Calculations on low-temperature Li3AsO4 with GGA-PBEsol yield a volume of the conventional unit cell (16 atoms) of 168.0 Å³.